r²SCAN predicts that KInSn (space group Pnma) has a mass density of 4.80 g/cm³, a signed distance to the hull of all other phases (positive above) of -42 meV atom⁻¹, a cohesive energy of 2.52 eV atom⁻¹ and a density of states at the Fermi energy of 0.09 per eV per atom.
r²SCAN predicts that Cu2HgPdO4 (space group C2) has a mass density of 8.22 g/cm³ and a cohesive energy of 3.53 eV atom⁻¹.
r2SCAN+rVV10 predicts that Ga$_2$MgTe$_2$Cl$_2$ (space group P3m1, No. 156) has a mass density of 4.25 g/cm³, a signed distance to the hull of all other phases (positive above) of 50 meV atom⁻¹ and a cohesive energy of 3.36 eV atom⁻¹.
r²SCAN gives Be$_4$FeSi (space group F-43m, No. 216) a mass density of 4.06 g/cm³, a signed distance to the hull of all other phases (positive above) of -33 meV atom⁻¹ and a cohesive energy of 4.25 eV atom⁻¹.
PBEsol gives Ni$_2$Y$_2$O$_7$ (space group Fd-3m, No. 227) a mass density of 5.79 g/cm³.
r2SCAN+rVV10 gives Bi$_2$SCl (space group R-3m, No. 166) a mass density of 6.61 g/cm³, a signed distance to the hull of all other phases (positive above) of 67 meV atom⁻¹, a cohesive energy of 2.93 eV atom⁻¹ and a density of states at the Fermi energy of 0.13 per eV per atom.
HSEsol predicts that NbS4 (space group I4/mcm) has a mass density of 3.41 g/cm³ and a signed distance to the hull of all other phases (positive above) of 246 meV atom⁻¹. As measured, NbS4 (amorphous) has a density of 3.38 g/cm³ (mechanochemically prepared powder, gas pycnometry).
r²SCAN gives Ta$_2$CN (space group R-3m, No. 166) a mass density of 14.68 g/cm³, a signed distance to the hull of all other phases (positive above) of 121 meV atom⁻¹, a cohesive energy of 7.98 eV atom⁻¹ and a density of states at the Fermi energy of 0.25 per eV per atom.
PBEsol gives GaCsSBr$_2$ (space group Pna2$_1$, No. 33) a mass density of 3.81 g/cm³.
r2SCAN+rVV10 gives Ba$_3$SbI$_3$ (space group Pmma, No. 51) a mass density of 4.45 g/cm³ and a cohesive energy of 3.78 eV atom⁻¹.
r²SCAN predicts that CsZn4GeAs2 (space group P4/mmm) has a mass density of 5.61 g/cm³, a signed distance to the hull of all other phases (positive above) of 12 meV atom⁻¹ and a density of states at the Fermi energy of 0.19 per eV per atom.
r2SCAN+rVV10 predicts that In$_2$SrLi (space group P4/mmm, No. 123) has a mass density of 4.93 g/cm³, a cohesive energy of 2.52 eV atom⁻¹ and a density of states at the Fermi energy of 0.658 per eV per atom.
r²SCAN gives Hf6NiTe2 (space group P-62m) a mass density of 12.53 g/cm³, a cohesive energy of 5.77 eV atom⁻¹ and a density of states at the Fermi energy of 0.439 per eV per atom.
r2SCAN+rVV10 gives AuLiO$_2$ (space group I4$_1$22, No. 98) a mass density of 8.47 g/cm³ and a cohesive energy of 3.81 eV atom⁻¹.
r2SCAN+rVV10 gives ZnRhY (space group Pnma, No. 62) a mass density of 7.71 g/cm³, a cohesive energy of 4.69 eV atom⁻¹ and a density of states at the Fermi energy of 0.47 per eV per atom.
PBE gives Al$_3$Zn$_2$F$_{13}$ (space group R-3m, No. 166) a mass density of 1.96 g/cm³, a signed distance to the hull of all other phases (positive above) of 41 meV atom⁻¹ and a cohesive energy of 4.60 eV atom⁻¹.
r²SCAN gives RbTaF6 (space group R-3) a mass density of 4.87 g/cm³ and a cohesive energy of 5.27 eV atom⁻¹.
PBE gives Bi$_3$Pd$_5$ (space group P6$_3$/mcm, No. 193) a mass density of 11.59 g/cm³, a signed distance to the hull of all other phases (positive above) of 41 meV atom⁻¹, a cohesive energy of 3.51 eV atom⁻¹ and a density of states at the Fermi energy of 0.64 per eV per atom.
r2SCAN+U gives Ni$_3$Mg$_2$O$_8$ (space group C2/m, No. 12) (spin polarisation off) a mass density of 4.40 g/cm³ and a density of states at the Fermi energy of 0.111 per eV per atom.
r2SCAN+rVV10 predicts that BaSnB$_2$O$_6$ (space group Pa-3, No. 205) has a mass density of 5.31 g/cm³ and a cohesive energy of 6.11 eV atom⁻¹.
r2SCAN+D4 predicts that ScCuCl$_4$ (space group Cmcm, No. 63) has a mass density of 3.11 g/cm³ and a signed distance to the hull of all other phases (positive above) of 56 meV atom⁻¹.
PBEsol predicts that RbK3F4 (space group Pm-3m) has a mass density of 2.967 g/cm³, a mean nearest-neighbor separation of 2.692 Å, a unit cell dimension a of 5.383 Å, an average nearest-neighbor distance around K (CN = 6) of 2.692 Å and an average nearest-neighbor distance around Rb (CN = 6) of 2.692 Å.
r2SCAN+rVV10 gives TlCsF$_3$ (space group Fm-3m, No. 225) a mass density of 6.12 g/cm³ and a cohesive energy of 3.63 eV atom⁻¹.
r2SCAN+rVV10 predicts that NbBa$_2$O$_3$F$_2$ (space group I4mm, No. 107) has a mass density of 5.71 g/cm³, a cohesive energy of 6.07 eV atom⁻¹ and a density of states at the Fermi energy of 0.24 per eV per atom.
PBE gives Ir$_8$V (space group I4/mmm, No. 139) a mass density of 20.47 g/cm³, a signed distance to the hull of all other phases (positive above) of 18 meV atom⁻¹, a cohesive energy of 7.33 eV atom⁻¹ and a density of states at the Fermi energy of 0.86 per eV per atom.
r2SCAN+rVV10 gives KNa2CuO2 (space group I4mm) a mass density of 3.03 g/cm³, a signed distance to the hull of all other phases (positive above) of 6 meV atom⁻¹ and a cohesive energy of 3.42 eV atom⁻¹.
r²SCAN predicts that Ni$_2$GdB$_2$C (space group I4/mmm, No. 139) has a mass density of 7.84 g/cm³, a signed distance to the hull of all other phases (positive above) of -38 meV atom⁻¹, a cohesive energy of 6.08 eV atom⁻¹ and a density of states at the Fermi energy of 0.41 per eV per atom.
r2SCAN+U+rVV10 gives Fe$_3$Br$_5$F$_2$ (space group P2/m, No. 10) a mass density of 4.27 g/cm³ and a signed distance to the hull of all other phases (positive above) of 35 meV atom⁻¹.
r2SCAN+rVV10 gives InIO$_4$ (space group Cmcm, No. 63) a mass density of 6.34 g/cm³ and a cohesive energy of 3.59 eV atom⁻¹.
vdW-DF3-opt2 gives CdLi$_2$GeS$_4$ (space group I-4, No. 82) a mass density of 3.20 g/cm³ and a signed distance to the hull of all other phases (positive above) of 9 meV atom⁻¹.
r²SCAN predicts that Ru$_2$CaB$_2$ (space group Fddd, No. 70) has a mass density of 6.06 g/cm³, a cohesive energy of 5.81 eV atom⁻¹ and a density of states at the Fermi energy of 0.51 per eV per atom.
r2SCAN+U predicts that Mg2AlCr3O8 (space group R-3m) has a mass density of 4.20 g/cm³ and a signed distance to the hull of all other phases (positive above) of 0 meV atom⁻¹.